Task: estimate the Meep, on r2SCAN+rVV10 result for InBi intermetallic (space group Fm-3m).
Answer: wire-grid extinction ratio at 193 nm 9.9 dB and wire-grid transmittance at 193 nm 27 %